Computed values

compound & symmetry & method & ZPE (MLIP) [meV atom⁻¹] & MLIP vibrational entropy S_vib at 298 K [J/(mol K)] \\
\hline
ScWCu2C & C2/m & PET-MAD, harmonic, on a structure that the potential relaxed and DFT didn't & 47.5 & 132.5 \\
Zn2N & R-3m & PET-MAD, harmonic, on a structure that the potential relaxed and DFT didn't & 49.1 & 83.4 \\